{"compound": "triclinic CuAu₄Sb₄P₈F₄₇", "space_group": "P1", "method": "HSE06+D3", "total magnetic moment [μB per formula unit]": 0.00}
{"compound": "tetragonal CrN (chromium(III) nitride)", "space_group": "I4/mmm", "method": "GGA-PBEsol", "total magnetic moment [μB per formula unit]": 0.00}
{"compound": "orthorhombic Th₃Pd₂Ga₉ intermetallic", "space_group": "Immm", "method": "r²SCAN", "total magnetic moment [μB per formula unit]": 0.00}
{"compound": "tetragonal NaLi₃Cu₂Sn₂ intermetallic", "space_group": "I4̄2d", "method": "r²SCAN", "total magnetic moment [μB per formula unit]": 0.00}
{"compound": "orthorhombic HfO₂ (hafnium(IV) oxide)", "space_group": "Pbcn", "method": "r²SCAN", "total magnetic moment [μB per formula unit]": 0.00}
{"compound": "rhombohedral Hf₂VAu intermetallic", "space_group": "R3̄m", "method": "r²SCAN", "remark": "the magnetic order is undecided", "total magnetic moment [μB per formula unit]": 0.78}
{"compound": "trigonal hafnium silver tin germanide (Hf₂₀Ag₃Sn₁₂Ge)", "space_group": "P3̄1m", "method": "r²SCAN", "total magnetic moment [μB per formula unit]": 0.00}
{"compound": "ZnGeN2", "space_group": "I-42d", "method": "r²SCAN", "total magnetic moment [μB per formula unit]": 0.00}
{"compound": "hexagonal cadmium chromium aluminum oxide (Cd₄CrAlO₇)", "space_group": "P6₃/mmc", "method": "PBE+U", "remark": "another spin order may be lower", "total magnetic moment [μB per formula unit]": 3.00}
{"compound": "RhSbSe", "space_group": "P213", "method": "r²SCAN+rVV10", "total magnetic moment [μB per formula unit]": 0.00}
{"compound": "monoclinic Ca₂InO(OH)₃", "space_group": "P2₁/m", "method": "r²SCAN", "total magnetic moment [μB per formula unit]": 0.00}
{"compound": "tetragonal Ba₄SnTeS₄", "space_group": "P4/nmm", "method": "r²SCAN", "total magnetic moment [μB per formula unit]": 0.00}
{"compound": "CaV3O7", "space_group": "Pnma", "method": "r²SCAN+U", "remark": "the magnetic order is undecided", "total magnetic moment [μB per formula unit]": 0.00}
{"compound": "monoclinic lanthanum nickel oxide (La₂Ni₂O₅)", "space_group": "C2/c", "method": "r²SCAN+U", "total magnetic moment [μB per formula unit]": 0.00}
{"compound": "Tl2VF5", "space_group": "Cmcm", "method": "r²SCAN", "total magnetic moment [μB per formula unit]": 0.00}
{"compound": "tetragonal MnO (manganous oxide)", "space_group": "P4₂/mmc", "method": "GGA-PBE", "remark": "not the ground state", "total magnetic moment [μB per formula unit]": 3.43}
{"compound": "trigonal potassium iron oxide (K₂Fe₄O₇)", "space_group": "P3̄1m", "method": "r²SCAN", "total magnetic moment [μB per formula unit]": 0.00}
{"compound": "cubic yttrium zirconium niobium nitride (YZr₆NbN₈)", "space_group": "Fm3̄m", "method": "GGA-PBEsol", "total magnetic moment [μB per formula unit]": 0.00}
{"compound": "tetragonal tantalum chromium hydride (TaCrH₃)", "space_group": "P4/nmm", "method": "r²SCAN", "total magnetic moment [μB per formula unit]": 0.00}
{"compound": "KPt2Ge2", "space_group": "I4/mmm", "method": "r²SCAN", "total magnetic moment [μB per formula unit]": 0.00}
{"compound": "cubic Zn₄B₆O₁₂Se", "space_group": "I4̄3m", "method": "r²SCAN", "total magnetic moment [μB per formula unit]": 0.00}
{"compound": "monoclinic GeTeS", "space_group": "P2₁/c", "method": "r²SCAN+rVV10", "total magnetic moment [μB per formula unit]": 0.00}
{"compound": "monoclinic manganese iron aluminum boride (Mn₃FeAl₂B₄)", "space_group": "Cm", "method": "MVS", "remark": "another spin order may be lower", "total magnetic moment [μB per formula unit]": 7.22}
{"compound": "MgCu2-type YFe₂", "method": "GGA-PBE", "total magnetic moment [μB per formula unit]": 3.16}
{"compound": "rhombohedral sodium chromium fluoride (Na₅CrF₈)", "space_group": "R3̄m", "method": "r²SCAN", "remark": "another spin order may be lower", "total magnetic moment [μB per formula unit]": 3.00}
{"compound": "Zn2(NH2)F3", "space_group": "Pc", "method": "r²SCAN+rVV10", "total magnetic moment [μB per formula unit]": 0.00}
{"compound": "ScPtH3", "space_group": "Cmcm", "method": "r²SCAN", "total magnetic moment [μB per formula unit]": 0.00}
{"compound": "rhombohedral scandium niobium oxide (Sc₆NbO₁₂)", "space_group": "R3̄", "method": "r²SCAN", "remark": "the magnetic order is undecided", "total magnetic moment [μB per formula unit]": 1.00}
{"compound": "tetragonal barium beryllium arsenide (BaBeAs₂)", "space_group": "I4/mmm", "method": "r²SCAN+rVV10", "total magnetic moment [μB per formula unit]": 0.00}
{"compound": "tetragonal manganese niobium oxide (MnNb₆O₄)", "space_group": "P4/mmm", "method": "GGA-PBEsol", "total magnetic moment [μB per formula unit]": 0.00}
{"compound": "tetragonal Sc₃MgIn₄ intermetallic", "space_group": "I4/mmm", "method": "r²SCAN", "remark": "the magnetic order is undecided", "total magnetic moment [μB per formula unit]": 0.98}
{"compound": "monoclinic sodium manganese iron oxide (NaMn₂FeO₆)", "space_group": "C2/m", "method": "PBE0", "total magnetic moment [μB per formula unit]": 1.0}